Task: estimate the r²SCAN+D3(BJ)-ATM result for GaAsO3 (space group R3m).
Answer: volume of the unit cell (hexagonal axes, 15 atoms) 185.1 Å³

Q: What does DFT-PBEsol give for CuAgSrBaO₄ (space group Pmmm)?
A: The volume of the unit cell (Z = 1) is 116.9 Å³ and the volume per atom is 14.62 Å³.

Q: What does DFT-PBEsol give for copper(I) aluminate (space group I4̄2d)?
A: The volume of the unit cell (Z = 4) is 173.5 Å³.

Q: What does HSE06+D3 give for LaHAt2 (space group R3m)?
A: The volume of the unit cell (hexagonal axes) is 383.3 Å³, the number of atoms in the cell is 12 and the volume per atom is 31.94 Å³.

Task: estimate the DFT-PBEsol result for NiPdSi (space group P6̄2m).
Answer: volume of the unit cell 110.8 Å³ and number of formula units Z 3

Task: estimate the vdW-DF2 result for rock salt yttrium arsenide.
Answer: volume of the unit cell (Z = 4) 211.7 Å³

Task: estimate the rev-vdW-DF2 result for MoNbO₃BrF₄ (space group P1̄).
Answer: volume of the unit cell (Z = 2) 359.8 Å³

Task: estimate the PBEsol+SOC result for PdBaAs (space group P6̄m2).
Answer: volume of the unit cell (3 atoms) 75.79 Å³

Task: estimate the r²SCAN+U result for delafossite CuCoO2 (space group R-3m).
Answer: volume of the unit cell (hexagonal axes) 118.1 Å³ and number of atoms in the cell 12

Q: What does DFT-PBEsol give for SnCuZr (space group P6̄m2)?
A: The volume of the unit cell is 110.1 Å³ and the number of formula units Z is 2.

Task: estimate the r²SCAN+rVV10 result for LaAsS (space group Pnma).
Answer: volume of the unit cell (12 atoms) 284.8 Å³ and volume per atom 23.73 Å³

Q: What does DFT-PBEsol give for CoNiAl2 (space group P4/mmm)?
A: The volume of the unit cell (Z = 1) is 45.93 Å³ and the volume per atom is 11.48 Å³.

Task: estimate the PBE+SOC result for NbW₂Ta (space group F4̄3m).
Answer: volume of the unit cell 271.0 Å³ and number of formula units Z 4

Q: What does DFT-PBE give for RhBO₃ (space group R3̄c)?
A: The volume of the unit cell (hexagonal axes) is 277.2 Å³ and the number of atoms in the cell is 30.

Task: estimate the EAM (force field) result for Zr2AgCu (space group P4mm).
Answer: volume of the unit cell 74.57 Å³ and number of formula units Z 1

Task: estimate the MACE-MPA-0 (machine-learned potential) result for CuZnSi₂O₆ (space group R3).
Answer: volume of the unit cell (hexagonal axes) 280.3 Å³ and number of atoms in the cell 30

Task: estimate the DFT-r2SCAN result for Ru₅MnTi₆ (space group Immm).
Answer: volume of the unit cell 340.6 Å³ and number of formula units Z 2

Task: estimate the DFT-r2SCAN result for Ti2NbVPt12 (space group I4/mmm).
Answer: volume of the unit cell 487.6 Å³, number of formula units Z 2 and volume per atom 15.24 Å³

Q: What does DFT-HSE06 give for CuNaClI (space group P3m1)?
A: The volume of the unit cell is 118.4 Å³ and the number of atoms in the cell is 4.

Q: What does DFT-PBEsol give for RbLiMgO2 (space group C2/m)?
A: The volume of the unit cell is 275.7 Å³ and the number of atoms in the cell is 20.

Task: estimate the DFT-PBEsol result for Cd3HgS4 (space group Cm).
Answer: volume of the unit cell 399.9 Å³ and number of formula units Z 2

Task: estimate the DFT-r2SCAN result for yttrium trialuminide (space group Fm3̄m).
Answer: volume of the unit cell 316.5 Å³ and number of formula units Z 4

Q: What does DFT-PBEsol give for CdK₂CsF₅ (space group Immm)?
A: The volume of the unit cell is 347.3 Å³ and the number of formula units Z is 2.

Task: estimate the DFT-PBEsol result for K₂NaOCl (space group P4/mbm).
Answer: volume of the unit cell (Z = 2) 237.9 Å³

Task: estimate the DFT-PBEsol result for ordered Zn₀.₂₅Cd₀.₇₅Te (space group P4̄3m).
Answer: volume of the unit cell (8 atoms) 258.0 Å³

Task: estimate the DFT-r2SCAN result for Mg₅Sc₄La (space group P4/mmm).
Answer: volume of the unit cell (10 atoms) 248.5 Å³

Task: estimate the HSE06+D3(BJ) result for C₅H₄N₂O₃Se₂ (space group P1̄).
Answer: volume of the unit cell 375.9 Å³ and number of formula units Z 2

Task: estimate the r²SCAN+D4 result for indium monotelluride (space group R3̄m).
Answer: volume of the unit cell (hexagonal axes) 437.0 Å³, number of atoms in the cell 12 and volume per atom 36.42 Å³

Q: What does DFT-r2SCAN give for PdInF5 (space group P21/c)?
A: The volume of the unit cell is 392.8 Å³ and the number of atoms in the cell is 28.

Task: estimate the DFT-r2SCAN result for CaLiF₃ (space group Pm3̄m).
Answer: volume of the unit cell 50.45 Å³ and number of atoms in the cell 5

Q: What does rMS-RPBEl give for TiZrNSe (space group R3m)?
A: The volume of the unit cell (hexagonal axes) is 175.4 Å³ and the number of atoms in the cell is 12.

Q: What does DFT-HSE06 give for ordered NiAl₁.₅In₀.₅ (space group Pn3̄m)?
A: The volume of the unit cell is 193.8 Å³ and the number of atoms in the cell is 12.